- C4H24Cl2N8NiO8Se4 [P-1, No. 2], on the lattice of C4H24Cl2N8NiO8S4: rVV10 (remark: doubtful) harmonic mean of the directional hole effective masses 2.577 mₑ
- MnNi5Zn6 [Immm, No. 71]: SevenNet-0 (machine-learned potential) volume per atom 12.3 Å³/atom
- As4Co3Cr [Pm, No. 6]: DFT-r2SCAN shear modulus μ 71.8 GPa, Young modulus 179 GPa, Poisson's ratio ν 0.24, density 7.76 g cm⁻³, bulk modulus of elasticity 113 GPa, elastic anisotropy (universal index) 0.57
- BiLa6Zn5 [Cmmm, No. 65]: DFT-r2SCAN plasma energy ħω_p 2.27 eV, rms band velocity at the Fermi level 2.87 ×10⁵ m/s, product of electrical resistivity ρ and carrier mean free path λ 32.1 ×10⁻¹⁶ Ω m², lowest Drude plasma frequency 2.22 eV, ω_p,max 2.33 eV, resistivity–mean free path product along the best axis 27.3 ×10⁻¹⁶ Ω m²